{"compound": "two-layer pseudowollastonite (CaSiO3)", "method": "HSE06, without spin-orbit coupling", "theoretical energy gap of the photodiode's absorbing layer [eV]": 6.54}
{"compound": "Li2YSbTe2Se2", "space_group": "P2/m", "method": "r2SCAN+D3(BJ)-ATM", "orientationally averaged effective hole mass (harmonic average) [m_e]": 0.273}